Formula  Symmetry  System  Functional  Remark  Result
CaY2VO6  P1, no. 1  -  r²SCAN+U  -  shear modulus 62.3 GPa; Young's modulus 162 GPa; Poisson's ratio 0.30; ρ_calc 4.66 g/cc; bulk modulus (K) 129 GPa; universal anisotropy 0.35
Sc13Ag2  P-1, no. 2  -  r2SCAN  -  Sc 3d PDOS at EF (states/eV/Sc atom) 1.03; Ag 4d PDOS at EF (states/eV/Ag atom) 0.069
ScHfRuRh  F-43m, no. 216  -  r2SCAN  -  interband imaginary permittivity ε″ at 0.5 eV 56; interband imaginary permittivity ε″ at 0.75 eV 59; interband imaginary permittivity ε″ at 1 eV 47; interband imaginary permittivity ε″ at 1.25 eV 38; interband imaginary permittivity ε″ at 1.5 eV 26; interband imaginary permittivity ε″ at 2 eV 13
LiSrBO3  P21/c  -  r2SCAN  -  mean atoms-in-molecules (AIM) basin volume for Li 2.9 Å3; mean atoms-in-molecules (AIM) basin volume for Sr 16.8 Å3; mean atoms-in-molecules (AIM) basin volume for B 1.6 Å3; mean atoms-in-molecules (AIM) basin volume for O 16.3 Å3
In7AlP8  F-43m, no. 216  point defect P(i)  r²SCAN+rVV10 with HSE06 band edges  -  E_ZPL (hole capture, initial charge -1) 1.33 eV; relaxation energy for hole capture in charge state -1 0.28 eV; mean energy of the phonons coupled to hole capture by a centre of charge -1 34 meV; lower-bound Huang-Rhys factor for capture of a hole by the defect with charge -1 8.2; classical energy barrier for hole capture by multiphonon emission at charge -1 1.00 eV; luminescence peak if a centre of charge -1 captures a hole radiatively 1.05 eV
Y4Zr2Sn3N3  C2/c, no. 15  -  r2SCAN  -  D(EF) 0.30 per eV per atom
ZrPt2Ga  P63/mmc, no. 194  -  WC  doubtful: it includes the strain energy of another functional's geometry  formation enthalpy -1.02 eV per atom
CaUF6  Fm-3m  -  r²SCAN+U  -  number of electrons in occupied 6d states per U atom 1.1; occupied U 6d band center relative to the valence band maximum -5.58 eV; number of electrons in occupied 5f states per U atom 2.6; occupied U 5f band center relative to the valence band maximum -1.27 eV; number of electrons in occupied 2p states per F atom 5.5; occupied F 2p band center relative to the valence band maximum -4.90 eV
Pb2TiF8  C2/m, no. 12  -  rVV10  -  lowest optical-branch frequency at the BZ center (negative for an imaginary mode) 60.96 cm^-1
(011) AgInSeS surface  I212121, no. 24  terminated by S over In, from the bulk band edges  r²SCAN+rVV10  -  surface IP 5.88 eV
Hf2TiZn5  I4/mmm, no. 139  -  r2SCAN  -  abs. cross section per particle volume (small sphere in water, 400–700 nm) 15 μm²/μm³; abs. cross section per particle volume (small sphere in water, 700–1350 nm) 5.1 μm²/μm³
Ni-Ta-P amorphous alloy (40 at.% Ta and 6 at.% P, balance Ni)  -  -  r2SCAN  a learned potential made the glass; some cells are partly ordered  density d 12.9 g/cc
AuSbTeO6  C2, no. 5  -  HSE06  -  calculated energy band gap 1.48 eV
Ba2PdNiSb2  P-6m2  -  PBEsol  -  volume 28.1 Å³ per atom
La8Co3Ag2  P2/m, no. 10  -  r2SCAN  -  number of electrons in occupied 5d states per La atom 2.3; lanthanum 5d band centre (filled states only, Fermi level at zero) -1.44 eV; number of electrons in occupied 4f states per La atom 0.2; lanthanum 4f band centre (filled states only, Fermi level at zero) -1.43 eV; number of electrons in occupied 3d states per Co atom 7.9; cobalt 3d band centre (filled states only, Fermi level at zero) -1.70 eV
C12H11IN2S  Cc  -  r²SCAN+rVV10  -  S-site Vzz 19.5 ×10²¹ V/m²; EFG asymmetry parameter η at the S site 0.81; S quadrupolar coupling constant CQ (absolute value) 32.7 MHz; frequency of the uppermost S NQR line 18.1 MHz; I-site Vzz -4.64 ×10²¹ V/m²; EFG asymmetry parameter η at the I site 0.82